[DFT (r2SCAN)] Pb2NbSnO6 [No. 123]: unit-cell volume = 136.3 Å³, number of atoms in the cell = 10